NbCa₃O₄ (P2/c), in the Ca₃VO₄ lattice by PBEsol+DMFT → electronic heat capacity coefficient γ 6.440 mJ/(mol K²)
MgZn2N2 (P-3m1) by r²SCAN, harmonic, at constant volume → harmonic heat capacity at 298 K by r2SCAN 102.0 J/(mol K)